{"compound": "Ho₃PrS₆", "space_group": "P2₁/m", "system": "Hᵢ", "method": "HSE06", "remark": "4f levels left out", "transition level above valence band (+1/-1) [eV]": 1.43, "transition level below conduction band (+1/-1) [eV]": 0.35}